Within r2SCAN, tetragonal AgZnAuSiTe4 (I-4, no. 82) is found to have a unit cell volume (16 atoms) of 472.6 Å³.
Within r2SCAN+rVV10, tetragonal Cs3TlCl4 (P4/mmm, no. 123) is found to have a volume of the unit cell (8 atoms) of 258.6 Å³.